zinc-blende BeS / DFT (r2SCAN) / unit cell volume (8 atoms): 115.9 Å³